Computed values

According to DFT-r2SCAN, Au1 Ba5 Rh1 in C2/c has a volume of 49 Å³ per atom. At the DFT-r2SCAN level, Ge5 La3 in Fdd2 shows a volume of 25 Å³ per atom. According to DFT-r2SCAN, Ag2 Mg3 Sc1 in Pmc2₁ has a states at the Fermi level of 0.53 per eV per atom. At the DFT-r2SCAN level, Zr2Nb2C3O in R-3m shows a bulk modulus of 254 GPa. According to DFT-r2SCAN, Ag6 As2 Ba1 in P4/mmm has a bulk modulus of 62 GPa. At the r²SCAN with HSE06 band edges level, the interface between Ti₅Si₃ and CdZnTe₂ (001) (remark: this method failed a lab check: a barrier's change between two contacts on one III–V crystal; this method failed a lab check: a barrier's change between two nitrides or other such compounds on Si or Ge) shows an electron barrier of 0.95 eV and a hole barrier of 0.52 eV. According to DFT-r2SCAN, C2 Li2 Na1 O6 in P-1 has a net moment of 0.1 μB per atom. At the r²SCAN+rVV10 level, HoAs (100) on CuAl₂ (110) shows a work of separation of 1.49 J/m², a shortest distance across of 2.42 Å and a contact potential of -0.41 eV. According to DFT-PBEsol, Al3 In2 La3 Mg1 Y3 in Imm2 has a calculated band gap of 0.0 eV. At the DFT-r2SCAN level, Al1 Pd6 Pt3 in P2₁/m shows a states at the Fermi level per eV per atom of its element (Pd 4d) of 0.91, a states at the Fermi level per eV per atom of its element (Pt 5d) of 1.47 and a states at the Fermi level per eV per atom of its element (Al 3p) of 0.17. At the DFT-r2SCAN level, Ba1 Nb1 O6 Sb1 in P-31c (at 600 K) shows a lattice thermal conductivity within one 100 nm grain (a) of 2.2 W/(m K), a lattice thermal conductivity within one 100 nm grain (b) of 2.2 W/(m K) and a lattice thermal conductivity within one 100 nm grain (c) of 1.1 W/(m K). At the DFT (LDA) level, Ba2 O3 Sr1 in P-3m1 shows a lowest optical phonon at the zone centre (negative if imaginary) of 61.49 cm⁻¹. At the r²SCAN+rVV10 level, Al1 Ba2 Bi1 Te5 in Cmc2₁ shows a distance to the next valence band of 0.00 eV. According to r²SCAN+D3(BJ), Mo3 Se6 Te2 V1 in Pm has a density of states within about 0.4 eV of the Fermi level of 0.401 states/eV per atom. At the DFT-r2SCAN level, La2Pd2Ge in Immm shows a quadrupole coupling size (Pd) of 333 MHz, a highest NQR line (Pd) of 99.8 MHz, a field gradient Vzz (Ge) of -5.57 ×10²¹ V/m², a field gradient's asymmetry (Ge) of 0.67, a quadrupole coupling size (Ge) of 26.4 MHz and a highest NQR line (Ge) of 4.24 MHz. According to r²SCAN, for the best-conducting or the mean polarisation, TmMg7Pd8Sn8 in F-43m has an energy of the lowest plasmon for the best-conducting or the mean polarisation of 2.62 eV. At the DFT-r2SCAN level, Ga1 In4 P1 Sb4 in R3m shows an elastic constant C33 of 93.38 GPa, an elastic constant C44 of 21.45 GPa, a Poisson's ratio (Hill average) of 0.295, a Vickers hardness (empirical estimate) of 3.373 GPa, a longitudinal speed of sound in a polycrystal of 3.773 km/s and a transverse speed of sound in a polycrystal of 2.035 km/s. At the r²SCAN+rVV10 level, C₁₃H₁₄BrNO₃S in P-1 shows a mean electron mass of 3.80 electron masses. According to DFT-r2SCAN, Pd6 Si1 in Cmcm has an energy of formation of -0.3 eV per atom. At the GW (G0W0@HSE06) level, CdAlSbSe in R3m (-3% biaxial strain in the (0001) plane) shows a calculated band gap of 1.5 eV. According to DFT-r2SCAN, Al1 La2 O6 Rh1 in R-3 has a volume of 12 Å³ per atom. At the r²SCAN with HSE06 band edges level, an oxygen vacancy defect (Vac_O) in La1 O9 Sb3 in Cmcm (site 16h at 0.2 0.11 0.1) (remark: further charges may be stable) shows a transition level above valence band (+2/0) of 2.29 eV and a transition level below conduction band (+2/0) of 1.23 eV. At the DFT-r2SCAN level, V3Al in P4/mmm (-0.8% biaxial strain in the (100) plane) shows a lowest optical phonon at the zone centre (negative if imaginary) of 185.6 cm⁻¹. According to r²SCAN + spin-orbit coupling, Ba4 O3 in P-43m (remark: The undoped crystal's own electrons and holes change the coefficient by 10 μV/K or more up to 10¹⁸ per cm³ at 300 K, up to 10¹⁹ at 600 K and up to 10²⁰ at 900 K, and the second set's often at heavier doping and lower temperature too. Those values, of which some even have their sign reversed, hang on the gap, and on giving electrons and holes the same relaxation time. r2SCAN usually makes a gap too narrow. HSE06 gives these bands a gap of 0.46 eV) has a undoped Seebeck coefficient (300 K) of -152 μV/K, a undoped Seebeck coefficient (600 K) of -67 μV/K and a undoped Seebeck coefficient (900 K) of -26 μV/K.